## orthorhombic Ga3 Pd1 Sr1 (space group No. 63)
r2SCAN results
magnetic moment: 0.00 μB/formula unit

## NiAs-type CrSb
PBE results
remark: other calculations of this phase find no net moment
magnetic moment: 2.80 μB/formula unit

## CuV4Se8 (space group F-43m)
r2SCAN results
magnetic moment: 5.92 μB/formula unit

## tetragonal Mg1 Sm1 Sn2 (space group No. 123)
r2SCAN results
remark: 4f moments left out
magnetic moment: 0.00 μB/formula unit